First-principles data

Task: estimate the r²SCAN result for KSrLaTe7 (Cmcm).
Answer: ratio of the second-greatest to the greatest of the three principal plasma energies 0.99, share of sunlight that a flat surface absorbs 36 %, plasmonic quality −ε1/ε2 at 1064 nm 5.59, reflectance at 1064 nm 70 % and contrast of the reflectance between polarisations at 1064 nm 76 points

Q: What does r2SCAN+rVV10 give for Hg6NaZn (I-42m)?
A: The ratio of the second-greatest to the greatest of the three principal plasma energies is 1, the share of sunlight that a flat surface absorbs is 27 %, the transmittance of daylight through a film 10 nm thick is 23 %, the plasmonic quality −ε1/ε2 at 633 nm is 0.77, the reflectance at 633 nm is 70 % and the contrast of the reflectance between polarisations at 633 nm is 3 points.

Q: What does r2SCAN+rVV10 give for BiInSn (I4_1md)?
A: The ratio of the second-greatest to the greatest of the three principal plasma energies is 1, the share of sunlight that a flat surface absorbs is 56 %, the transmittance of daylight through a film 200 nm thick is 0.00 %, the plasmonic quality −ε1/ε2 at 555 nm is 0.00, the reflectance at 555 nm is 46 % and the contrast of the reflectance between polarisations at 555 nm is 4 points.

Task: estimate the r2SCAN+rVV10 result for CsCl-type CaHg (Pm-3m).
Answer: ratio of the second-greatest to the greatest of the three principal plasma energies 1, share of sunlight that a flat surface absorbs 25 % and transmittance of daylight through a film 10 nm thick 52 %

Q: What does r²SCAN give for Cd2Mg3Sr (P6/mmm)?
A: The ratio of the second-greatest to the greatest of the three principal plasma energies is 0.91, the share of sunlight that a flat surface absorbs is 26 %, the transmittance of daylight through a film 10 nm thick is 29 %, the plasmonic quality −ε1/ε2 at 350 nm is 1.34, the reflectance at 350 nm is 68 % and the contrast of the reflectance between polarisations at 350 nm is 1 points.

Q: What does r²SCAN give for GeNiSiY (Cmcm)?
A: The ratio of the second-greatest to the greatest of the three principal plasma energies is 0.96, the share of sunlight that a flat surface absorbs is 46 %, the transmittance of daylight through a film 10 nm thick is 25 %, the plasmonic quality −ε1/ε2 at 633 nm is 0.00, the reflectance at 633 nm is 49 % and the contrast of the reflectance between polarisations at 633 nm is 6 points.